DFT results

When Na2Y2O(BO3)2 [P21/c] (at 300 K) is calculated with DFT-r2SCAN, the κ_L along a is 1.3 W/m-K, the LTC along the b-axis is 1.5 W/m-K and the lattice part of the thermal conductivity along c is 1.6 W/m-K.
We ran DFT-r2SCAN on Sr2InF7 [P2_1/c] (at a temperature of 300 K) and found that its κ_L along a is 1.7 W/m-K, its LTC along the b-axis is 1.6 W/m-K and its lattice part of the thermal conductivity along c is 1.8 W/m-K.
When ZnRuTeO6 [P42nm] (at 600 K) is calculated with DFT-r2SCAN, the κ_L is 7.7 W/m-K, the isotopically pure lattice thermal conductivity is 7.8 W/m-K, the lattice thermal conductivity including grain-boundary scattering (100 nm grains) is 5.6 W/m-K, the thermal diffusivity α (lattice only) is 2.2 mm²/s, the C_V/V is 3.49 MJ/(m³ K) and the heat-capacity-weighted anharmonic phonon linewidth as a percentage of frequency is 2.4.
When Ba2BeP2 [Ibam] (at 600 K) is calculated with r²SCAN+rVV10, the κ_L is 1.5 W/m-K, the isotopically pure lattice thermal conductivity is 1.5 W/m-K, the lattice thermal conductivity including grain-boundary scattering (100 nm grains) is 1.2 W/m-K, the thermal diffusivity α (lattice only) is 0.99 mm²/s, the C_V/V is 1.53 MJ/(m³ K) and the heat-capacity-weighted anharmonic phonon linewidth as a percentage of frequency is 4.8.
When BaMn2V2O8 [I4_1/acd] (at a temperature of 300 K) is calculated with r²SCAN+U, the κ_L along a is 1.6 W/m-K, the LTC along the b-axis is 1.6 W/m-K and the lattice part of the thermal conductivity along c is 2.8 W/m-K.
We ran DFT-r2SCAN on BaMn2AsP [I4mm] (at 600 K) and found that its κ_L along a is 2.4 W/m-K, its LTC along the b-axis is 2.4 W/m-K and its lattice part of the thermal conductivity along c is 1.3 W/m-K.
When BaAu2P4 [Fddd] (at 600 K) is calculated with DFT-r2SCAN, the κ_L along a is 2.0 W/m-K, the LTC along the b-axis is 2.2 W/m-K and the lattice part of the thermal conductivity along c is 0.35 W/m-K.
We ran r²SCAN+rVV10 on InAlSb2 [P-4m2] (at 600 K) and found that its κ_L is 6.8 W/m-K, its isotopically pure lattice thermal conductivity is 6.8 W/m-K, its lattice thermal conductivity including grain-boundary scattering (100 nm grains) is 3.5 W/m-K, its thermal diffusivity α (lattice only) is 5.3 mm²/s, its C_V/V is 1.28 MJ/(m³ K) and its heat-capacity-weighted anharmonic phonon linewidth as a percentage of frequency is 1.5.